r²SCAN+rVV10 predicts that a-Si$_{0.6}$Al$_{0.32}$Zr$_{0.08}$O$_{0.718}$N$_{0.748}$ (remark: a learned potential made the glass; this method failed its lab check; its conductivities tend to be low) has an AF thermal conductivity at 600 K of 1.47 W/(m·K).
r²SCAN+rVV10 gives amorphous 62.7ZrO$_2$-19Ta$_2$O$_5$-11.8Al$_2$O$_3$-6.5SiO$_2$ (mol%) (remark: a learned potential made the glass; this method failed its lab check; its conductivities tend to be low) an AF thermal conductivity at 100 K of 0.408 W/(m·K), an AF thermal conductivity at 150 K of 0.577 W/(m·K), an AF thermal conductivity at 200 K of 0.702 W/(m·K), an AF thermal conductivity at 250 K of 0.793 W/(m·K), an AF thermal conductivity at 400 K of 0.943 W/(m·K) and an AF thermal conductivity at 500 K of 0.992 W/(m·K).
r²SCAN+rVV10 predicts that a-Al$_{0.63}$Si$_{0.37}$O$_{1.421}$N$_{0.176}$ (remark: a learned potential made the glass; this method failed its lab check; its conductivities tend to be low) has an AF thermal conductivity at 100 K of 0.502 W/(m·K), an AF thermal conductivity at 150 K of 0.775 W/(m·K), an AF thermal conductivity at 200 K of 0.982 W/(m·K), an AF thermal conductivity at 250 K of 1.13 W/(m·K), an AF thermal conductivity at 400 K of 1.40 W/(m·K) and an AF thermal conductivity at 500 K of 1.48 W/(m·K).
r²SCAN+rVV10 predicts that amorphous In15Sb5Se80 (remark: a learned potential made the glass; this method failed its lab check; its conductivities tend to be low) has an AF thermal conductivity at 100 K of 0.141 W/(m·K), an AF thermal conductivity at 150 K of 0.149 W/(m·K), an AF thermal conductivity at 200 K of 0.152 W/(m·K), an AF thermal conductivity at 250 K of 0.153 W/(m·K), an AF thermal conductivity at 400 K of 0.155 W/(m·K) and an AF thermal conductivity at 500 K of 0.155 W/(m·K).
r²SCAN+rVV10 gives a-C$_{72}$Si$_{21}$H$_7$ (ρ = 1.979 g/cm³) (remark: a learned potential made the glass; this method failed its lab check; its conductivities tend to be low) an AF thermal conductivity at 600 K of 1.27 W/(m·K).
r²SCAN+rVV10 gives amorphous Hf93Zr7 oxide (remark: a learned potential made the glass; this method failed its lab check; its conductivities tend to be low) an AF thermal conductivity at 600 K of 1.04 W/(m·K).
r²SCAN+rVV10 gives amorphous 77.3SiO$_2$-15.3Li$_2$O-7.4Na$_2$O (mol%) (remark: a learned potential made the glass; this method failed its lab check; its conductivities tend to be low) an AF thermal conductivity at 100 K of 0.461 W/(m·K), an AF thermal conductivity at 150 K of 0.643 W/(m·K), an AF thermal conductivity at 200 K of 0.769 W/(m·K), an AF thermal conductivity at 250 K of 0.859 W/(m·K), an AF thermal conductivity at 400 K of 1.01 W/(m·K) and an AF thermal conductivity at 500 K of 1.07 W/(m·K).
r²SCAN+rVV10 predicts that amorphous 37.9La$_2$O$_3$-57.1ZrO$_2$-5Ta$_2$O$_5$ (mol%) (remark: a learned potential made the glass; this method failed its lab check; its conductivities tend to be low) has an AF thermal conductivity at 600 K of 0.890 W/(m·K).
r²SCAN+rVV10 gives amorphous As40Ge20Se40 (remark: a learned potential made the glass; this method failed its lab check; its conductivities tend to be low) an AF thermal conductivity at 100 K of 0.147 W/(m·K), an AF thermal conductivity at 150 K of 0.157 W/(m·K), an AF thermal conductivity at 200 K of 0.161 W/(m·K), an AF thermal conductivity at 250 K of 0.163 W/(m·K), an AF thermal conductivity at 400 K of 0.166 W/(m·K) and an AF thermal conductivity at 500 K of 0.167 W/(m·K).
r²SCAN+rVV10 predicts that a-Ge$_{17}$Se$_{74}$Te$_9$ (remark: a learned potential made the glass; this method failed its lab check; its conductivities tend to be low) has an AF thermal conductivity at 600 K of 0.130 W/(m·K).
r²SCAN+rVV10 predicts that amorphous Hf80Mg12Sr8 oxynitride with 6% N (remark: a learned potential made the glass; this method failed its lab check; its conductivities tend to be low) has an AF thermal conductivity at 100 K of 0.401 W/(m·K), an AF thermal conductivity at 150 K of 0.549 W/(m·K), an AF thermal conductivity at 200 K of 0.663 W/(m·K), an AF thermal conductivity at 250 K of 0.745 W/(m·K), an AF thermal conductivity at 400 K of 0.878 W/(m·K) and an AF thermal conductivity at 500 K of 0.918 W/(m·K).
r²SCAN+rVV10 gives amorphous 59.2TiO$_2$-23.2Bi$_2$O$_3$-17.6Nb$_2$O$_5$ (mol%) (remark: a learned potential made the glass; this method failed its lab check; its conductivities tend to be low) an AF thermal conductivity at 100 K of 0.374 W/(m·K), an AF thermal conductivity at 150 K of 0.531 W/(m·K), an AF thermal conductivity at 200 K of 0.646 W/(m·K), an AF thermal conductivity at 250 K of 0.729 W/(m·K), an AF thermal conductivity at 400 K of 0.864 W/(m·K) and an AF thermal conductivity at 500 K of 0.906 W/(m·K).
r²SCAN+rVV10 gives a-As$_{37}$Ga$_{23}$S$_{40}$ (remark: a learned potential made the glass; this method failed its lab check; its conductivities tend to be low) an AF thermal conductivity at 600 K of 0.223 W/(m·K).